At the r2SCAN meta-GGA level, Sr2Ni5Cu12 in R-3m shows a total magnetic moment of 1.03 μB/formula unit. According to r2SCAN meta-GGA, Hf5BN4 in Cmcm has a magnetic moment per formula unit of 0.00 μB. At the r2SCAN meta-GGA level, tetragonal GdBaSb in I4/mmm shows a magnetic moment of 8.26 μB per formula unit. At the r2SCAN meta-GGA level, triclinic Ni2P3S in P-1 shows a magnetic moment of 0.00 μB per formula unit. At the r2SCAN+rVV10 level, C26H28CoF2N4O10 in P-1 shows a net moment per formula unit of 3.00 μB. According to r2SCAN+rVV10, CaIn4S5 in Imm2 has a net magnetic moment of 0.00 μB per formula unit. According to r2SCAN+U+rVV10, cubic Cu6PbO8 in Fm-3m has a total magnetic moment of 0.00 μB per formula unit. At the SCAN level, orthorhombic VOCl in Pmmn (remark: in its own antiferromagnetic order) shows a total spin moment of 0.00 μB per formula unit. According to r2SCAN meta-GGA, monoclinic SnAl3Ca2 in Cm has a net magnetic moment of 0.00 μB/formula unit. According to r2SCAN meta-GGA, tetragonal Zn2Ru2Th in I4/mmm has a magnetic moment of 0.00 μB/formula unit. At the DFT (PBEsol) level, orthorhombic Ni2FeMoP2 in Amm2 (remark: another spin order may be lower) shows a net magnetic moment of 1.74 μB per formula unit. According to HSEsol, antiperovskite SnMn3N (remark: other calculations of this phase find no net moment) has a magnetic moment of 13.53 μB per formula unit. According to r2SCAN+U, monoclinic CoZnF4 in P2_1/c has a total spin moment of 0.00 μB per formula unit. According to r2SCAN+rVV10, KBiPtHfO6 in R3 has a magnetic moment of 0.00 μB per formula unit. At the r2SCAN+U level, rutile MnF2 in P42/mnm shows a magnetic moment of 0.00 μB per formula unit. According to r2SCAN meta-GGA, trigonal AlGeSe3 in P-31m has a magnetic moment of 0.00 μB per formula unit.